Computed values

Calculations on Hg2SO4 (P2/c, no. 13) with r2SCAN yield a volume of the conventional unit cell of 236.7 Å³, a number of atoms in the cell of 14 and a volume per atom of 16.91 Å³.
Calculations on TiMn3Pt4 (Pm-3m, no. 221) with r2SCAN yield a volume of the conventional unit cell of 476.2 Å³ and a number of atoms in the cell of 32.
With r2SCAN, we obtain for BaTeS3 (Pnma, no. 62) a volume of the conventional unit cell of 581.8 Å³ and a number of atoms in the cell of 20.
Calculations on Sr3Zn (P4/mmm) with BEEF-vdW yield a volume of the conventional unit cell (4 atoms) of 170.7 Å³ and a volume per atom of 42.67 Å³.